Computed values

formula & symmetry & case & functional & atomic volume [Å3/atom] \\
\hline
Ga₃Ir₂Mg₂ & C2/m & under biaxial strain of +2.4% in the (001) plane & DFT-r2SCAN & 17 \\
Cd2Hg2SeTe3 & Amm2 & - & DFT-PBEsol & 33 \\
AuV₂Ta₂C₃ & P6₃/mmc & - & DFT-r2SCAN & 12 \\
Fe₂B₅C₇ & Amm2 & - & DFT-PBEsol & 8 \\